r2SCAN meta-GGA run on Pd7Al2Sn [I4/mmm] finished: interband ε2 at 0.5 eV = 99, interband ε2 at 0.75 eV = 55, interband ε2 at 1 eV = 50, interband ε2 at 1.25 eV = 37, interband ε2 at 1.5 eV = 26, interband ε2 at 2 eV = 16
r2SCAN meta-GGA run on monoclinic Sr2SiF8 [C2/m] finished: wavenumber of the lowest-lying optical phonon at the Brillouin zone centre (negative if imaginary) = 77.39 cm-1
r2SCAN meta-GGA run on BaMg11Au [C2/m] finished: barium electric field gradient (Vzz) = 3.61 ×10²¹ V/m², asymmetry parameter η of the Ba EFG tensor = 0.12, Ba NQCC (absolute value) = 20.6 MHz, highest-frequency Ba NQR line = 10.3 MHz
r2SCAN meta-GGA run on trigonal HgCdZnF6 [P-31c] finished: in-plane (ab) hole effective mass = 6.9 m0, hole effective mass along c = 17 m0
r2SCAN meta-GGA run on orthorhombic Ta3AlB4 [Pmmm] finished: unscreened plasma energy of the conduction electrons = 4.64 eV, minimum unscreened plasma energy over polarizations = 3.51 eV, lowest volume plasmon energy Ep = 22.66 eV, opaque-surface solar absorptance α_sol = 44 %, visible light transmittance of a 10 nm film = 19 %, spectral width of the hyperbolic regime = 0.00 eV
r2SCAN meta-GGA run on orthorhombic PdPtGe2 [Pmn21] finished: density of states at the Fermi energy including spin-orbit interaction = 0.27 per eV per atom
HSE06 + spin-orbit coupling run on monoclinic Hf(AsO4)F [C2/m], free holes (remark: The holes are so heavy that they may hop rather than move in bands, which the calculation assumes) finished: S at carrier concentration 1e+18 cm⁻³ and T = 600 K = 838 μV/K, S at carrier concentration 1e+19 cm⁻³ and T = 600 K = 640 μV/K, S at carrier concentration 1e+20 cm⁻³ and T = 600 K = 441 μV/K, S at carrier concentration 1e+21 cm⁻³ and T = 600 K = 243 μV/K
r²SCAN+rVV10 run on rhombohedral CuGaTeSe [R3m], for T = 300 K finished: ω at 50% κph accumulation = 40 cm-1, ω at 90% κph accumulation = 78 cm-1
r²SCAN+rVV10 run on cubic tantalum nitride (100) with a LuMg(110) overlayer finished: work of separation per unit area = 2.83 J/m2, shortest interatomic distance across the interface = 2.23 angstrom, ΔΦ (LuMg relative to TaN) = 0.913 eV
r2SCAN meta-GGA run on orthorhombic Ta5W [Cmmm] finished: E_form = -0.03 eV/atom
HSE06 hybrid DFT run on monoclinic SrMg2Ag9 [C2/m], zinc replacing silver (site 1 of 3), substituted fraction x = 1/27 (remark: doubtful: it includes the strain energy of another functional's geometry) finished: substitution energy = -0.29 eV
r2SCAN meta-GGA run on interface between titanium nitride and germanium(111) finished: interfacial energy = 1.79 J/m2